DFT results

Li3SiB2C2 in P3m1 | DFT (r2SCAN) | unit cell volume: 73.84 Å³ | number of atoms in the cell: 8
Al1 Mo1 Ta1 Ti1 in F-43m, cubic | DFT-PBEsol | unit-cell volume (16 atoms): 256.3 Å³
As4 B5 N1 in Imm2, orthorhombic | GFN1-xTB (tight binding) | unit cell volume: 231.0 Å³ | number of atoms in the cell: 20
Pd16 Zn7 Zr6 in Fm-3m, cubic | DFT (r2SCAN) | cell volume V: 1859 Å³ | number of formula units Z: 4 | volume per atom: 16.03 Å³
Au6 Ca1 La2 in P6/mmm, hexagonal | PET-OMat-S (machine-learned potential) | unit cell volume: 218.6 Å³ | number of atoms in the cell: 9
ZnO in F-43m | DFT-PBE | unit-cell volume (8 atoms): 98.14 Å³
Mg3 Te4 Zn1 in Pmm2, orthorhombic | PBEsol+U | cell volume: 254.4 Å³ | number of formula units Z: 1
Br1 I1 Nb2 O4 in Pm, monoclinic | r2SCAN+rVV10 | cell volume V: 146.3 Å³ | number of formula units Z: 1
Re2Si in P63/mmc | MACE-MPA-0 (machine-learned potential) | conventional cell volume (Z = 2): 83.42 Å³
K1 O6 Sc1 Zr2 in I-42m, tetragonal | DFT-PBEsol | cell volume V (20 atoms): 253.6 Å³
hexagonal CsAlF4 in P-62m | DFT-PBE | unit cell volume: 305.6 Å³ | number of atoms in the cell: 18
Cd1 Pd2 Pt1 in P4/mmm, tetragonal | DFT (r2SCAN) | conventional cell volume: 64.04 Å³ | number of formula units Z: 1
Bi5 Cu4 U2 in I4/mmm, tetragonal | DFT (r2SCAN) (remark: not the ground state) | volume of the unit cell: 517.3 Å³ | number of formula units Z: 2
Au1 Nb5 Ta6 in Immm, orthorhombic | DFT (r2SCAN) | cell volume V (24 atoms): 430.3 Å³
RuCuGa2 in P4/mmm | PET-MAD-S 1.6 (machine-learned potential) | unit cell volume: 52.91 Å³ | number of atoms in the cell: 4 | volume per atom: 13.23 Å³
Al3 As2 P1 in Imm2, orthorhombic | DFT-PBEsol | unit cell volume (Z = 2): 264.1 Å³ | volume per atom: 22.01 Å³
Zr3PtS8 in P-3m1 | vdW-DF2 | volume of the unit cell: 286.8 Å³ | number of formula units Z: 1 | volume per atom: 23.90 Å³
Ni2Be9B in R3m | DFT (r2SCAN) | unit cell volume (hexagonal axes, 36 atoms): 281.9 Å³
Pd2 Si1 in I4/mmm, tetragonal | PET-OMat-S (machine-learned potential) | cell volume V (Z = 2): 86.23 Å³ | volume per atom: 14.37 Å³
CdI2-type SiS2 | PET-OMat-S+D3(BJ) (machine-learned potential) | cell volume V: 53.86 Å³ | number of atoms in the cell: 3
half-Heusler ScPtBi | PET-OMAD-S (machine-learned potential) | unit cell volume: 267.2 Å³ | number of formula units Z: 4
rock-salt CaTe in Fm-3m | r2SCAN+D3 | unit cell volume (Z = 4): 254.4 Å³ | volume per atom: 31.80 Å³
S3 Se1 Sn4 in P4/mmm, tetragonal | DFT-PBEsol | unit cell volume: 194.1 Å³ | number of formula units Z: 1
ordered Sn0.5Si0.5O2 in I41/amd, tetragonal | DFT-PBEsol (remark: doubtful) | unit-cell volume (24 atoms): 256.9 Å³